Crystal, Symmetry, Method, Strain at the best match to 4H-SiC(0001) that keeps its symmetry [%], Smallest cell that fits 4H-SiC(0001) within 2% [Å²], Strain at the best simple match to 4H-SiC(0001) that keeps its symmetry [%], Strain at the best simple match to 4H-SiC(0001) [%]
CsK2LuNb2O8, P-3, r²SCAN, 0.7, 33, 0.7, 0.7